Calculated properties

When Hf3 Sb1 [I4̄] is calculated with r2SCAN, the formation energy from the elements is -0.44 eV/atom.
We ran r2SCAN on Co7Ge4 [P-6m2] and found that its formation energy from the elements is 0.04 eV/atom.
When Fe5 Hf3 Nb2 Sb5 [Imm2] is calculated with r2SCAN, the formation energy from the elements is -0.29 eV/atom.
When B4 Os4 Pr1 [P4₂/n] is calculated with r2SCAN, the formation energy from the elements is -0.42 eV/atom.
We ran PBEsol on Ag2 Rb2 S4 Th1 [C2/m] and found that its formation energy from the elements is -1.21 eV/atom.
When Al2 Co2 S5 [P2/c] is calculated with r²SCAN+rVV10, the formation energy from the elements is -0.81 eV/atom.
We ran r²SCAN+rVV10 on Ag1 O6 P1 Sc2 [P1̄] and found that its formation energy from the elements is -2.87 eV/atom.
When Li2 N2 Np1 [P3̄m1] is calculated with r2SCAN, the formation energy from the elements is -1.10 eV/atom.
When Bi1 Se2 Si1 Y4 [P2/m] is calculated with r²SCAN+rVV10, the formation energy from the elements is -1.55 eV/atom.
We ran r²SCAN+rVV10 on Br1 Ca1 Mg1 P1 [R3̄m] and found that its formation energy from the elements is -1.57 eV/atom.